Calculated properties

RuRh3 (space group P-6m2) by SevenNet-0 (machine-learned potential) -> volume of the unit cell (Z = 1) 57.02 Å³
TiNiSi (space group F-43m) by PBEsol -> volume of the unit cell 168.2 Å³, number of atoms in the cell 12
ordered Rb0.5Na0.5TlBr0.5Cl1.5 (space group Pm) by r2SCAN -> volume of the unit cell 263.4 Å³, number of atoms in the cell 8, volume per atom 32.92 Å³
Sr2SI2 (space group P-3m1) by optB88-vdW -> volume of the unit cell 187.2 Å³, number of formula units Z 1, volume per atom 37.44 Å³